Within DFT-r2SCAN, trigonal Ni2ZnSi2 (space group No. 164) is found to have a Drude plasma energy ħΩ_p of 5.13 eV, an rms electron group velocity at E_F of 7.45 ×10⁵ m/s, a bulk resistivity × electron mean free path of 14.2 ×10⁻¹⁶ Ω m², a minimum unscreened plasma frequency of 5.13 eV, a ħω_p (max) of 5.14 eV and an electrical resistivity times electron mean free path (ρ·λ) for transport along the best axis of 13.9 ×10⁻¹⁶ Ω m². Within DFT-r2SCAN, hexagonal AuHf3N2 (space group No. 194) is found to have a Drude plasma energy ħΩ_p of 4.13 eV, an rms electron group velocity at E_F of 4.13 ×10⁵ m/s, a bulk resistivity × electron mean free path of 13.1 ×10⁻¹⁶ Ω m², a minimum unscreened plasma frequency of 3.83 eV, a ħω_p (max) of 4.28 eV and an electrical resistivity times electron mean free path (ρ·λ) for transport along the best axis of 12.3 ×10⁻¹⁶ Ω m². orthorhombic Cs2AgAu (space group No. 38) was studied in DFT-r2SCAN, where its Drude plasma energy ħΩ_p equals 0.60 eV, its rms electron group velocity at E_F equals 3.72 ×10⁵ m/s, its bulk resistivity × electron mean free path equals 537 ×10⁻¹⁶ Ω m², its minimum unscreened plasma frequency equals 0.46 eV, its ħω_p (max) equals 0.70 eV and its electrical resistivity times electron mean free path (ρ·λ) for transport along the best axis equals 449 ×10⁻¹⁶ Ω m². Within DFT-r2SCAN, Y2In5Ga (space group Pbam) is found to have a Drude plasma energy ħΩ_p of 5.59 eV, an rms electron group velocity at E_F of 7.94 ×10⁵ m/s, a bulk resistivity × electron mean free path of 13.5 ×10⁻¹⁶ Ω m², a minimum unscreened plasma frequency of 5.46 eV, a ħω_p (max) of 5.82 eV and an electrical resistivity times electron mean free path (ρ·λ) for transport along the best axis of 12.2 ×10⁻¹⁶ Ω m².